Simulation summary

Compound & Symmetry & Method & Volume of the conventional unit cell [Å³] & Number of formula units Z \\
\hline
PbSr$_{3}$O$_{4}$ & Pm$\bar{3}$m & PBEsol & 135.9 & 1 \\